Computed values

DFT (r2SCAN) gives the nickel indium chromium selenide NiInCr$_{4}$Se$_{8}$ (F$\bar{4}$3m) a 50 K vibrational entropy of 43 J/(mol K), a 100 K vibrational entropy of 148 J/(mol K), a 200 K vibrational entropy of 330 J/(mol K), a 298 K vibrational entropy of 456 J/(mol K), a 600 K vibrational entropy of 693 J/(mol K) and a 1000 K vibrational entropy of 869 J/(mol K).

DFT (r2SCAN) predicts that Ca$_{3}$(BO$_{3}$)As (P6$_{3}$/mmc) has a 50 K vibrational entropy of 11.2 J/(mol K), a 100 K vibrational entropy of 48.8 J/(mol K), a 200 K vibrational entropy of 123.2 J/(mol K), a 298 K vibrational entropy of 180.0 J/(mol K), a 600 K vibrational entropy of 296.8 J/(mol K) and a 1000 K vibrational entropy of 392.0 J/(mol K).

DFT (r2SCAN) predicts that Zr5AlSb3 (P63/mcm) has an E above hull of 0.0 meV/atom, an E$_{coh}$ per atom of 5.21 eV per atom, a density of states at the Fermi energy of 0.46 per eV per atom, a γ$_{band}$ of 9.81 mJ/(mol K²), a mass density of 7.37 g/cm^3 and a ΔE$_{f}$ with SOC of -0.801 eV per atom.

PBEsol+DMFT gives MgTiFe4 (F-43m) (-0.5% uniaxial strain along [111]) a Sommerfeld constant of 64.56 mJ/(mol K²).

r2SCAN, quasi-harmonic to first order, at constant pressure, with the electrons' part, if any predicts that the lanthanum indium telluride La$_{2}$InTe (R$\bar{3}$m) has a heat capacity at constant pressure at 300 K (r2SCAN) of 100.8 J/(mol K).

DFT (r2SCAN) predicts that Eu$_{2}$O$_{2}$Br (C2/m) has an E above hull of 39 meV/atom, an E$_{coh}$ per atom of 5.29 eV per atom, a density of states at the Fermi energy of 1.44 per eV per atom, a γ$_{band}$ of 17.00 mJ/(mol K²) and a mass density of 6.66 g/cm^3.

DFT (r2SCAN) gives Hf3TaN (Pm-3m) a lowest Γ-point phonon frequency excluding acoustic modes (imaginary reported as negative) of 120.0 cm^-1, an orientation-averaged linear thermal expansion coefficient α$_{L}$(300 K) of 5.579 ppm/K, a Grüneisen coefficient at a temperature of 300 K of 1.401, a constant-pressure heat capacity (Cp) at 300 K of 113.65 J/(mol K) and an entropy at 298.15 K of 167.70 J/(mol K).

DFT (r2SCAN) gives RbOH·H$_{2}$O (Cmc2$_{1}$) a 50 K vibrational entropy of 17.4 J/(mol K), a 100 K vibrational entropy of 45.6 J/(mol K), a 200 K vibrational entropy of 87.0 J/(mol K), a 298 K vibrational entropy of 117.0 J/(mol K), a 600 K vibrational entropy of 181.8 J/(mol K) and a 1000 K vibrational entropy of 240.0 J/(mol K).

PBEsol+DMFT gives FeAs (I41md) a Sommerfeld constant of 16.076 mJ/(mol K²).

PBEsol+DMFT predicts that the (0001) surface of Co-Ni compound CoNi$_{2}$ (P$\bar{3}$m1) (18.0 Å thick layer) has a Sommerfeld constant of 63.03 mJ/(mol K²).

r2SCAN+rVV10 predicts that Sr$_{2}$Sb$_{2}$Te (I4/mmm) has an E above hull of 95 meV/atom, an E$_{coh}$ per atom of 3.61 eV per atom, a density of states at the Fermi energy of 0.19 per eV per atom, a γ$_{band}$ of 2.20 mJ/(mol K²), a mass density of 5.48 g/cm^3 and a ΔE$_{f}$ with SOC of -1.209 eV per atom.

DFT (r2SCAN) gives the Mo-Zn compound MoZn$_{6}$ (Fm$\bar{3}$m) an E above hull of 4 meV/atom, an E$_{coh}$ per atom of 2.11 eV per atom, a density of states at the Fermi energy of 0.40 per eV per atom, a γ$_{band}$ of 6.58 mJ/(mol K²) and a mass density of 7.33 g/cm^3.